Task: estimate the AMSET without the carriers' screening of phonons (r2SCAN's bands fitted to HSE06's, with spin-orbit coupling) result for Ga2GeS [I-42d, No. 122] (temperature: 900, bands: hse06, carriers: holes, doping: 19).
Answer: Seebeck coefficient calculated with AMSET at 900 K and a hole concentration of 10¹⁹ cm⁻³ 576 μV/K, p-type PF_max (AMSET, 900 K) 48.2 μW/(cm K²), doping-optimised p-type AMSET power factor along the most favourable axis at 900 K 53.3 μW/(cm K²), p-type power factor anisotropy at 900 K (AMSET, best-axis peak over worst-axis value at the same doping) 1.2 and maximum p-type thermoelectric figure of merit at 900 K (assumed κL) 1.99